formula; symmetry; theory; Fermi-level DOS projected onto Ba 5d orbitals (per eV per Ba atom); Fermi-level DOS projected onto Pt 5d orbitals (per eV per Pt atom); Fermi-level DOS projected onto Ag 4d orbitals (per eV per Ag atom)
Ba4Pt2Ag5; P2/m; r2SCAN; 0.37; 0.15; 0.022